| Crystal | Space group | Method | Remark | Result |
|---|---|---|---|---|
| CuPdTe2I | Pnma | r2SCAN | - | magnetic moment 0.00 μB per formula unit |
| Mn3Ru3Sn2 | P-6m2 | r2SCAN | - | net moment per formula unit 0.00 μB |
| CaH4P2O8 | #2 | PBE0 | - | M_tot 0.00 μB per formula unit |
| HfVF6 (hafnium vanadium fluoride) | #225 | r2SCAN | other calculations of this phase find no net moment | total spin moment per formula unit 3.00 μB |
| HfNiBe4 | P-6m2 | r2SCAN | - | M_tot 0.00 μB per formula unit |
| ZrIn intermetallic | #123 | r2SCAN+rVV10 | - | total spin moment 0.00 μB per formula unit |
| NaVMoO6 (sodium vanadium molybdenum oxide) | #11 | r2SCAN+rVV10 | - | net moment per formula unit 0.00 μB |
| RuAgO4 | I-4 | PBEsol | - | total spin moment per formula unit 0.56 μB |
| CsGaAs | P-6m2 | r2SCAN | - | magnetic moment 0.70 μB/formula unit |
| Sr4SnN4 (strontium tin nitride) | #2 | r2SCAN | - | total magnetization per formula unit 0.00 Bohr magnetons |
| LaIn4 intermetallic | #65 | r2SCAN | - | net magnetic moment 0.00 μB/formula unit |
| Ca2Rb2TeO6 | #12 | r2SCAN | - | magnetic moment per formula unit 0.00 μB |
| NiZr4N5 (nickel zirconium nitride) | #87 | LDA | another spin order may be lower | total magnetic moment 1.25 μB/formula unit |
| Rb2MgO2 | Ibam | HSE06 | - | net moment 0.00 μB/formula unit |
| CaSnB2O6 | #148 | r2SCAN+rVV10 | - | magnetic moment per formula unit 0.00 μB |
| La3Pb intermetallic | #221 | r2SCAN | - | net moment per formula unit 1.11 μB |